Computed values

r²SCAN predicts that Al2CS (I-42d) (at a temperature of 300 K) has a median free path (heat carriers) of 130 nm, a median speed (heat carriers) of 4.4 km/s and a median lifetime (heat carriers) of 26 ps.

r2SCAN+rVV10 gives Cs2SnSe3 (C2/m) (at a temperature of 300 K) a median free path (heat carriers) of 3.4 nm, a median speed (heat carriers) of 1.3 km/s and a median lifetime (heat carriers) of 2.5 ps.

r²SCAN predicts that Ca3CrN3 (Cmcm) (at a temperature of 300 K) has a median free path (heat carriers) of 39 nm, a median speed (heat carriers) of 3.7 km/s and a median lifetime (heat carriers) of 8.5 ps.

r²SCAN predicts that stannite-type Cu2HgGeS4 (at a temperature of 300 K) has a median free path (heat carriers) of 55 nm, a median speed (heat carriers) of 1.8 km/s and a median lifetime (heat carriers) of 22 ps.

r2SCAN+rVV10 predicts that LaAuTe2 (Pbcm) (at a temperature of 300 K) has a median free path (heat carriers) of 15 nm, a median speed (heat carriers) of 1.3 km/s and a median lifetime (heat carriers) of 13 ps.

r²SCAN gives CaScAlSiO6 (P21/c) (at 600 K) a median free path (heat carriers) of 9.0 nm, a median speed (heat carriers) of 3.9 km/s and a median lifetime (heat carriers) of 2.2 ps.

r²SCAN gives Ga5P3Se3 (Pmm2) (at 300 K) a median free path (heat carriers) of 120 nm, a median speed (heat carriers) of 2.3 km/s and a median lifetime (heat carriers) of 49 ps.

r²SCAN gives Zn2SiO4-V (Imma) (at a temperature of 300 K) a median free path (heat carriers) of 41 nm, a median speed (heat carriers) of 3.7 km/s and a median lifetime (heat carriers) of 9.5 ps.